Calculated properties

At the r2SCAN+U level, CaCu3V4O12 in R-3 shows a largest atomic moment of 0.77 μB, a magnetisation of 0.06 T and a size of the spin polarisation at Fermi level of 100 %.
At the r2SCAN level, ThMn4Al8 in I4/mmm shows a largest atomic moment of 2.93 μB, a magnetisation of 0.00 T, a size of the spin polarisation at Fermi level of 0.00 % and a lead of parallel spins over the best other order of -8 meV per magnetic atom.
At the r2SCAN level, V2Cr2C3 in Cmcm (remark: the magnetic order is undecided) shows a largest atomic moment of 1.70 μB, a magnetisation of 0.00 T and a size of the spin polarisation at Fermi level of 0.00 %.
At the r2SCAN+U level, NaLa2FeO6 in P21/c shows a largest atomic moment of 2.69 μB, a magnetisation of 0.00 T and a lead of parallel spins over the best other order of -2 meV per magnetic atom.
At the r2SCAN level, CoPb2 in I4/mcm shows a largest atomic moment of 1.73 μB, a magnetisation of 0.00 T, a size of the spin polarisation at Fermi level of 0.00 % and a lead of parallel spins over the best other order of -28 meV per magnetic atom.
At the r2SCAN level, Cu2TiO5 in Cmcm shows a largest atomic moment of 0.90 μB, a magnetisation of 0.00 T and a lead of parallel spins over the best other order of -101 meV per magnetic atom.
At the r2SCAN level, ZrNi3Ga2 in P6/mmm shows a largest atomic moment of 0.18 μB, a magnetisation of 0.03 T, a size of the spin polarisation at Fermi level of 2 % and a lead of parallel spins over the best other order of 20 meV per magnetic atom.
According to r2SCAN+U, Cr2SbO6 in P42/mnm has a largest atomic moment of 2.16 μB, a magnetisation of 0.63 T, a size of the spin polarisation at Fermi level of 100 % and a lead of parallel spins over the best other order of 25 meV per magnetic atom.
At the r2SCAN+U level, Fe7Ti5O18 in P1 shows a largest atomic moment of 3.90 μB, a magnetisation of 0.15 T and a lead of parallel spins over the best other order of -55 meV per magnetic atom.
According to r2SCAN, TiFe2B4 in Immm (remark: the magnetic order is undecided) has a largest atomic moment of 2.26 μB, a magnetisation of 0.89 T, a size of the spin polarisation at Fermi level of 9 % and a lead of parallel spins over the best other order of 4 meV per magnetic atom.
According to r2SCAN, U2CoGe2 in C2/m has a largest atomic moment of 1.92 μB, a magnetisation of 0.00 T and a size of the spin polarisation at Fermi level of 0.00 %.
At the PBEsol level, Fe6ZnInN2 in Fm-3m shows a largest atomic moment of 1.52 μB, a magnetisation of 1.04 T, a size of the spin polarisation at Fermi level of 33 % and a lead of parallel spins over the best other order of 18 meV per magnetic atom.
At the r2SCAN+U level, AgV2O5 in Pmmn shows a largest atomic moment of 0.40 μB, a magnetisation of 0.00 T and a lead of parallel spins over the best other order of -5 meV per magnetic atom.
According to r2SCAN, V5CrGa3N3 in P3m1 has a largest atomic moment of 3.26 μB, a magnetisation of 0.00 T, a size of the spin polarisation at Fermi level of 0.00 % and a lead of parallel spins over the best other order of -68 meV per magnetic atom.
According to r2SCAN, BiCu3O6 in Cmmm has a largest atomic moment of 0.87 μB, a magnetisation of 0.42 T, a size of the spin polarisation at Fermi level of 96 % and a lead of parallel spins over the best other order of 14 meV per magnetic atom.
At the r2SCAN level, NaFe6Ge6 in Immm shows a largest atomic moment of 2.44 μB, a magnetisation of 0.00 T, a size of the spin polarisation at Fermi level of 0.00 % and a lead of parallel spins over the best other order of -33 meV per magnetic atom.
At the r2SCAN level, K3FeO3 in C2/m shows a largest atomic moment of 3.51 μB, a magnetisation of 0.00 T and a lead of parallel spins over the best other order of -93 meV per magnetic atom.
According to r2SCAN+U, poitevinite (CuSO4·H2O) has a largest atomic moment of 0.77 μB, a magnetisation of 0.00 T and a lead of parallel spins over the best other order of -1 meV per magnetic atom.
At the r2SCAN+U level, Mg11Mo12O48 in P-1 shows a largest atomic moment of 0.61 μB, a magnetisation of 0.00 T and a lead of parallel spins over the best other order of -1 meV per magnetic atom.
According to r2SCAN, CoNi2Cu4 in I4/mmm (remark: the magnetic order is undecided) has a largest atomic moment of 2.05 μB, a magnetisation of 0.00 T, a size of the spin polarisation at Fermi level of 0.00 % and a lead of parallel spins over the best other order of -1 meV per magnetic atom.
At the r2SCAN level, Ca2InRuO6 in C2/m shows a largest atomic moment of 1.59 μB, a magnetisation of 0.00 T and a lead of parallel spins over the best other order of -19 meV per magnetic atom.
According to PBEsol, YFe4Si2 in Pnnm (remark: the magnetic order is undecided) has a largest atomic moment of 1.52 μB, a magnetisation of 0.00 T, a size of the spin polarisation at Fermi level of 0.00 % and a lead of parallel spins over the best other order of -18 meV per magnetic atom.
According to r2SCAN, NaCaCo2N2 in P42/nnm has a largest atomic moment of 1.67 μB, a magnetisation of 0.00 T, a size of the spin polarisation at Fermi level of 0.00 % and a lead of parallel spins over the best other order of -283 meV per magnetic atom.
At the r2SCAN level, Y6FeNi in P21/m shows a largest atomic moment of 2.42 μB, a magnetisation of 0.00 T, a size of the spin polarisation at Fermi level of 0.00 % and a lead of parallel spins over the best other order of -28 meV per magnetic atom.
At the r2SCAN level, TaCo4Al3 in I4/mmm shows a largest atomic moment of 0.77 μB, a magnetisation of 0.268 T, a size of the spin polarisation at Fermi level of 45 % and a lead of parallel spins over the best other order of 19 meV per magnetic atom.
According to r2SCAN+U, Cu3SiO4 in I-42m has a largest atomic moment of 0.55 μB, a magnetisation of 0.00 T and a lead of parallel spins over the best other order of -4 meV per magnetic atom.
According to r2SCAN+rVV10, CrVTe4 in Pnma has a largest atomic moment of 3.19 μB, a magnetisation of 0.00 T and a lead of parallel spins over the best other order of -21 meV per magnetic atom.
According to r2SCAN, V2W10N13 in I4/mmm has a largest atomic moment of 0.72 μB, a magnetisation of 0.00 T, a size of the spin polarisation at Fermi level of 0.00 % and a lead of parallel spins over the best other order of -13 meV per magnetic atom.
According to r2SCAN+rVV10, GdAg8Hg15ZnB7Se32 in P1 (remark: the magnetic order is undecided) has a largest atomic moment of 6.98 μB, a magnetisation of 0.05 T and a lead of parallel spins over the best other order of 0.0 meV per magnetic atom.
At the r2SCAN level, UBC in Cmcm shows a largest atomic moment of 0.96 μB, a magnetisation of 0.00 T, a size of the spin polarisation at Fermi level of 0.00 % and a lead of parallel spins over the best other order of -23 meV per magnetic atom.
According to r2SCAN, SrCoSc2S6 in Cm (remark: the magnetic order is undecided) has a largest atomic moment of 1.01 μB, a magnetisation of 0.00 T, a size of the spin polarisation at Fermi level of 0.00 % and a lead of parallel spins over the best other order of -2 meV per magnetic atom.
At the r2SCAN level, Ag5Mn4Ga5CrTe15 in Cm (remark: the magnetic order is undecided) shows a largest atomic moment of 4.36 μB, a magnetisation of 0.05 T, a size of the spin polarisation at Fermi level of 100 % and a lead of parallel spins over the best other order of -34 meV per magnetic atom.